DFT results

Within AM05, SrCu2O4 (space group I4_1/a) is found to have a volume of the unit cell (Z = 4) of 336.5 Å³.
TmCuP2Se6 (space group P31c) was studied in GGA-PBE, where its volume of the unit cell equals 572.6 Å³, its number of atoms in the cell equals 20 and its volume per atom equals 28.63 Å³.
Within LDA, Laves phase RbBi2 is found to have a volume of the unit cell (24 atoms) of 846.9 Å³.
Within r²SCAN, RbH2IBr2 (space group Cm) is found to have a volume of the unit cell of 390.4 Å³ and a number of formula units Z of 2.
platinum was studied in TPSS, where its volume of the unit cell (4 atoms) equals 61.41 Å³.
Ba4InPu3O12 (space group Im-3m) was studied in r²SCAN, where its volume of the unit cell equals 654.0 Å³ and its number of atoms in the cell equals 40.
NaCl-type manganese telluride was studied in r²SCAN+rVV10, where its volume of the unit cell equals 194.4 Å³ and its number of formula units Z equals 4.
CdHg3MgSe5 (space group C222) was studied in MACE-MPA-0 (machine-learned potential), where its volume of the unit cell (40 atoms) equals 1205 Å³.
Within r²SCAN, Ta2CrB2 (space group P4/mbm) is found to have a volume of the unit cell (10 atoms) of 112.8 Å³.
Within HISS, SrAg2Ga (space group R-3m) is found to have a volume of the unit cell (hexagonal axes, Z = 3) of 300.7 Å³.
Within MACE-MPA-0 (machine-learned potential), Ta3Hf2N5 (space group Amm2) is found to have a volume of the unit cell of 224.2 Å³, a number of formula units Z of 2 and a volume per atom of 11.21 Å³.
Within LDA, L10 NiPt (space group P4/mmm) (remark: doubtful) is found to have a volume of the unit cell (2 atoms) of 24.98 Å³ and a volume per atom of 12.49 Å³.